First-principles data

Mg2ZnO3 (space group #139); PBEsol; unit cell volume (12 atoms) 113.8 Å³
chalcopyrite Ga0.5Al0.5As; HSEsol; cell volume 358.6 Å³; number of atoms in the cell 16
ThCoC2 (space group #38); r2SCAN; cell volume V 105.0 Å³; number of formula units Z 2
TaNb (space group Cmmm); PET-OMAD-S (machine-learned potential); unit cell volume 70.46 Å³; number of atoms in the cell 4
Ba2CeTa2N6 (space group #139); r2SCAN+rVV10; unit cell volume (22 atoms) 346.5 Å³
Nb2AlN (space group #166); MS-B86bl; unit-cell volume (hexagonal axes) 169.8 Å³; number of formula units Z 3; volume per atom 14.15 Å³
vanadium tetrafluoride (VF4) (space group #65); r2SCAN+U+rVV10; cell volume V 123.0 Å³; number of formula units Z 2
Y3Ni2PdTl3 (space group #189); r2SCAN; volume of the unit cell (Z = 1) 189.5 Å³